Simulation summary

compound	symmetry	system	expt.	theory	remark	result
ordered HgSe$_{0.25}$S$_{0.75}$	Pmn2$_1$	-	-	r2SCAN+rVV10	-	average second-order on-site IFC of Hg atoms 67 N/m; average second-order on-site IFC of Se atoms 111 N/m; average second-order on-site IFC of S atoms 111 N/m
Au1 Y3	Pnma	(101) surface	-	r²SCAN	-	work function 3.05 eV
lead hydroxyiodide	Pnma	-	density = 6.827 g/cm³ (iodolaurionite, single crystal, 288 K, specific gravity)	r²SCAN	-	energy above the ground-state hull 0.0 meV atom⁻¹; cohesive energy E$_c$ 3.36 eV/atom; ρ$_{calc}$ 6.59 g cm⁻³; ΔE$_f$ with SOC -0.971 eV/atom
Br2 Cs2 I4 Re1	C2/m	-	-	HSE06	-	calculated band gap 2.23 eV
sodium tricyanomelaminate trihydrate	P$\bar{6}$2c	-	-	r2SCAN+rVV10	without LO-TO splitting	highest Γ-point phonon frequency 3761 cm⁻¹
ordered K$_{0.5}$Na$_{0.5}$SbSeS	P1	-	-	r2SCAN+rVV10	-	cell volume per atom 28.7 A^3/atom
SrGe contact on GaAs(110)	-	-	-	r²SCAN	-	interfacial energy γ 0.06 J/m²
Al1 Pt2 Zr1	Pnma	-	-	r²SCAN	-	density of states at the Fermi level 0.32 per eV per atom